Computed values

MgS2O7 (magnesium pyrosulfate) (P-1) was studied in HSE, where its unit cell volume (Z = 2) equals 275.2 Å³ and its volume per atom equals 13.76 Å³.